First-principles data

a-Co₀.₇₂Nb₀.₀₆P₀.₁₇C₀.₀₅ was studied in DFT-r2SCAN (remark: a learned potential made the glass), where its vibrational entropy at 300 K equals 3.27 k_B per atom and its zero-point vibrational energy equals 43.3 meV per atom. Within r2SCAN+rVV10, non-crystalline In₀.₁₄Si₀.₁₉As₀.₀₇Se₀.₆ (remark: a learned potential made the glass) is found to have a vibrational entropy at 300 K of 4.55 k_B per atom and a zero-point vibrational energy of 33.1 meV per atom. Within r2SCAN+rVV10, non-crystalline Si₀.₈₉P₀.₁₁O₂.₀₅₅ (remark: a learned potential made the glass) is found to have a vibrational entropy at 300 K of 1.70 k_B per atom and a zero-point vibrational energy of 105 meV per atom. non-crystalline Si₀.₇₅La₀.₁₁Ba₀.₀₈K₀.₀₆O₁.₇₇₅ was studied in r2SCAN+rVV10 (remark: a learned potential made the glass), where its vibrational entropy at 300 K equals 2.07 k_B per atom and its zero-point vibrational energy equals 93.0 meV per atom. Within r2SCAN+rVV10, non-crystalline Si-N-C-H (18 at.% N, 10 at.% C and 8 at.% H, balance Si, mass density 2.535 g cm⁻³) (remark: a learned potential made the glass) is found to have a vibrational entropy at 300 K of 1.68 k_B per atom and a zero-point vibrational energy of 95.6 meV per atom. Within DFT-r2SCAN, amorphous Fe57B20P13Co10 (remark: a learned potential made the glass) is found to have a vibrational entropy at 300 K of 2.89 k_B per atom and a zero-point vibrational energy of 51.9 meV per atom. Within r2SCAN+rVV10, non-crystalline Zr₀.₅₅Hf₀.₂₁Ba₀.₁₇Sc₀.₀₇O₁.₇₉₅ (remark: a learned potential made the glass) is found to have a vibrational entropy at 300 K of 2.54 k_B per atom and a zero-point vibrational energy of 64.1 meV per atom. non-crystalline Ge₀.₂₄As₀.₃₇Se₀.₃₉ was studied in r2SCAN+rVV10 (remark: a learned potential made the glass), where its vibrational entropy at 300 K equals 4.65 k_B per atom and its zero-point vibrational energy equals 28.5 meV per atom. amorphous Si65Na35 oxide was studied in r2SCAN+rVV10 (remark: a learned potential made the glass), where its vibrational entropy at 300 K equals 2.09 k_B per atom and its zero-point vibrational energy equals 91.4 meV per atom. Within r2SCAN+rVV10, non-crystalline HfSrYOxNy (Hf:Sr:Y = 52:39:9, O:N = 93:7) (remark: a learned potential made the glass) is found to have a vibrational entropy at 300 K of 2.80 k_B per atom and a zero-point vibrational energy of 59.1 meV per atom. Within r2SCAN+rVV10, non-crystalline La₀.₃₉Hf₀.₃₃Zr₀.₂₈O₁.₈₀₅ (remark: a learned potential made the glass) is found to have a vibrational entropy at 300 K of 2.66 k_B per atom and a zero-point vibrational energy of 60.7 meV per atom. Within r2SCAN+rVV10, amorphous Sb29Ge26Te24Se21 (remark: a learned potential made the glass) is found to have a vibrational entropy at 300 K of 5.42 k_B per atom and a zero-point vibrational energy of 21.6 meV per atom.